Simulation summary

CaPb₃Ge₂O₈ (C2)
functional: DFT-r2SCAN
remark: doubtful: the cell and its end members may not have kept one structure
formation energy referenced to the Fddd phases of Ca₂GeO₄ and Pb₂GeO₄: -5.636 meV/atom